According to PBE, LaFeO3 (Pm-3m) (remark: another spin order may be lower) has a total spin moment per formula unit of 2.73 μB.

At the r2SCAN level, orthorhombic CrCoAs2 (chromium cobalt arsenide) (Pmn2_1) shows a net magnetic moment of 3.37 μB/formula unit.

According to r2SCAN+rVV10, α-Bi2Pd (C2/m) has a net moment per formula unit of 0.00 μB.

According to PBEsol, orthorhombic DyPd5Ge2 (dysprosium palladium germanide) (Immm) (remark: another spin order may be lower) has a total magnetic moment of 4.63 μB per formula unit.